Compound; Space group; Method; Result
PbH2; Pnma; PW91; cell volume V (12 atoms) 214.6 Å³
BaSnF4; P4/nmm; r2SCAN+rVV10; "cell volume V 200.8 Å³; number of atoms in the cell 12"
rutile WO2; P42/mnm; r2SCAN; "unit cell volume 66.60 Å³; number of atoms in the cell 6"
CaH4O2Br2; C2/m; PBEsol; cell volume (18 atoms) 334.3 Å³
bcc Ge; -; MS2; volume of the conventional unit cell (2 atoms) 35.98 Å³
K2NiF4-type SnBa2O4; -; rev-vdW-DF2; unit cell volume (14 atoms) 231.5 Å³
VSCl; Cc; r2SCAN+rVV10; "volume of the conventional unit cell 956.2 Å³; number of atoms in the cell 48"
Pd5Sc4La; P4/mmm; r2SCAN; "conventional cell volume 190.3 Å³; number of formula units Z 1"